Computed values

Q: What does r2SCAN meta-GGA give for a TiCu contact on CdS(0001)?
A: The energy per unit interface area is -1.27 J/m^2.